First-principles data

Calculations on LaCu$_2$CmO$_4$ in R-3m, #166 with r²SCAN+U yield a volume of the conventional unit cell (hexagonal axes, 24 atoms) of 420.7 Å³.
With rev-vdW-DF2, we obtain for SnMgO$_2$ in P4/nmm, #129 a volume of the conventional unit cell of 110.2 Å³ and a number of formula units Z of 2.
With DFT-PBEsol, we obtain for Cu$_2$CdZnO$_4$ in Pm, #6 a volume of the conventional unit cell of 99.71 Å³, a number of formula units Z of 1 and a volume per atom of 12.46 Å³.
With DFT-r2SCAN, we obtain for V4O5 in I4/m a volume of the conventional unit cell (18 atoms) of 180.4 Å³.
Calculations on Ca3Pt2In3 in P-62m with r²SCAN+SOC yield a volume of the conventional unit cell of 195.8 Å³ and a number of atoms in the cell of 8.
Calculations on LaCoNi4 in Cmmm with DFT-r2SCAN yield a volume of the conventional unit cell of 170.6 Å³, a number of formula units Z of 2 and a volume per atom of 14.22 Å³.
Calculations on SnPb$_4$CGe$_4$ in R3m, #160 with MS2 yield a volume of the conventional unit cell (hexagonal axes) of 853.6 Å³ and a number of atoms in the cell of 30.
Calculations on SnN$_2$ in Pa-3, #205 with optB88-vdW yield a volume of the conventional unit cell (12 atoms) of 140.6 Å³.
Calculations on ordered W$_{0.5}$Mo$_{0.5}$O$_3$ in Amm2, #38 with MACE-MPA-0 (machine-learned potential) yield a volume of the conventional unit cell (16 atoms) of 234.4 Å³.
Calculations on LiLa$_2$YHfTiO$_9$ in P-1, #2 with DFT-r2SCAN yield a volume of the conventional unit cell (Z = 2) of 374.1 Å³ and a volume per atom of 12.47 Å³.
With HSE06+D3(BJ), we obtain for InPbS$_3$ in P-31m, #162 a volume of the conventional unit cell (10 atoms) of 265.2 Å³ and a volume per atom of 26.52 Å³.
With DFT-PBE, we obtain for LuMn$_2$Si$_2$ in I4/mmm, #139 a volume of the conventional unit cell (Z = 2) of 151.8 Å³ and a volume per atom of 15.18 Å³.
With DFT-r2SCAN, we obtain for Cs2Sc12Ge3S12 in C2/m a volume of the conventional unit cell (Z = 2) of 1292 Å³.
With DFT-PBEsol, we obtain for elemental iron (Fe) in Fm-3m, #225 a volume of the conventional unit cell (4 atoms) of 39.57 Å³ and a volume per atom of 9.892 Å³.
Calculations on cubic trilithium bismuthide with DFT-r2SCAN yield a volume of the conventional unit cell (16 atoms) of 298.4 Å³.
Calculations on rutile NiF2 in P42/mnm with DFT-PBEsol yield a volume of the conventional unit cell of 65.43 Å³ and a number of formula units Z of 2.
Calculations on Tl$_2$MnSnBr$_6$ in R-3, #148 with MS0 yield a volume of the conventional unit cell (hexagonal axes) of 1004 Å³ and a number of atoms in the cell of 30.
Calculations on Hf$_3$WTi$_2$N$_6$ in C2/m, #12 with optB88-vdW yield a volume of the conventional unit cell of 257.1 Å³ and a number of atoms in the cell of 24.
Calculations on InScO$_3$ in R3c, #161 with DFT (LDA) yield a volume of the conventional unit cell (hexagonal axes) of 356.6 Å³ and a number of formula units Z of 6.
With r²SCAN+rVV10, we obtain for CsI$_2$Cl$_5$ in P2$_1$/m, #11 a volume of the conventional unit cell (16 atoms) of 521.0 Å³.
With SCAN, we obtain for potassium hexafluorotantalate(V) (KTaF$_6$) in Fm-3m, #225 a volume of the conventional unit cell of 739.0 Å³ and a number of atoms in the cell of 32.
With DFT-r2SCAN, we obtain for BaSnBi$_2$ in P4/mmm, #123 a volume of the conventional unit cell (4 atoms) of 132.6 Å³ and a volume per atom of 33.16 Å³.
With optPBE-vdW, we obtain for Sr$_4$Cu$_3$NiGe$_2$Si$_2$ in Fmm2, #42 a volume of the conventional unit cell (Z = 4) of 1072 Å³.
With HSE06+D3, we obtain for indium zinc sulfide (ZnIn$_2$S$_4$) in R3m, #160 a volume of the conventional unit cell (hexagonal axes) of 927.8 Å³ and a number of formula units Z of 6.